First-principles data

At the r2SCAN meta-GGA level, CoPt3Ni2Cu2Al8 (space group I4mm, tetragonal) shows a heat of formation of -0.7 eV atom⁻¹. At the DFT-LDA level, Ba2InSbO6 (space group Fm-3m, cubic) shows a heat of formation of -2.5 eV atom⁻¹. According to r2SCAN meta-GGA, Li4Al3Ge3O12I (space group P-43n) has a heat of formation of -2.4 eV atom⁻¹. According to r2SCAN+rVV10, La4RhBr5 (space group C2/m, monoclinic) has a heat of formation of -1.8 eV atom⁻¹. At the r2SCAN meta-GGA level, WTiSi4 (space group P4/nmm, tetragonal) shows a heat of formation of -0.3 eV atom⁻¹. According to r2SCAN meta-GGA, BaPt2O5 (space group P-1, triclinic) has a heat of formation of -1.3 eV atom⁻¹. According to GGA-PBEsol, BaLi4Sb2 (space group R-3m, rhombohedral) has a heat of formation of -0.8 eV atom⁻¹. At the optPBE-vdW level, ordered Sn0.5Ge0.5Te (space group Cm, monoclinic) (remark: doubtful: it includes the strain energy of another functional's geometry) shows a heat of formation of -0.2 eV atom⁻¹. According to HSE06 hybrid DFT, silver orthothiophosphate (Ag3PS4) (space group Cm, monoclinic) (spin polarization neglected) has a heat of formation of -0.3 eV atom⁻¹. At the r2SCAN+U level, natisite-type lithium titanosilicate shows a heat of formation of -3.0 eV atom⁻¹. According to r2SCAN meta-GGA, Cu5O(PO4)3 (space group P21/m, monoclinic) has a heat of formation of -1.5 eV atom⁻¹. According to r2SCAN+U+rVV10, CsYFe2Cl8 (space group P-1, triclinic) has a heat of formation of -1.8 eV atom⁻¹. At the r2SCAN meta-GGA level, InRuO4 (space group R-3m, rhombohedral) shows a heat of formation of -1.2 eV atom⁻¹. At the AM05 level, LaCuSe3 (space group R-3c, rhombohedral) shows a heat of formation of -1.0 eV atom⁻¹. At the r2SCAN+rVV10 level, pyrite-type silicon diphosphide shows a heat of formation of -0.2 eV atom⁻¹. At the r2SCAN meta-GGA level, Sc3AuN (space group C2/c, monoclinic) shows a heat of formation of -1.3 eV atom⁻¹. At the r2SCAN meta-GGA level, In3Sn (space group Pm-3m, cubic) shows a heat of formation of 0.1 eV atom⁻¹. At the r2SCAN meta-GGA level, Sc5Ni2Sb (space group I4/mcm, tetragonal) shows a heat of formation of -0.6 eV atom⁻¹. At the r2SCAN+U level, vanadyl molybdate (VMoO5) (space group P4/n, tetragonal) shows a heat of formation of -2.1 eV atom⁻¹. At the r2SCAN+rVV10 level, V3Ti2Se7Te3 (space group P3m1, trigonal) shows a heat of formation of -0.9 eV atom⁻¹. According to r2SCAN+rVV10, Cs2KZrOH5 (space group I4mm, tetragonal) has a heat of formation of -0.8 eV atom⁻¹. According to r2SCAN meta-GGA, Co3P2 (space group P-4m2) has a heat of formation of -0.4 eV atom⁻¹. At the MACE-MPA-0 (machine-learned potential) level, a freestanding sheet of ordered NiSe1.5S0.5 (space group C2/m, monoclinic) (1 layer thick) (remark: doubtful: it includes the strain energy of another functional's geometry) shows a heat of formation of -0.2 eV atom⁻¹. According to r2SCAN meta-GGA, Ti5Al2CN2 (space group R3m, rhombohedral) has a heat of formation of -1.2 eV atom⁻¹.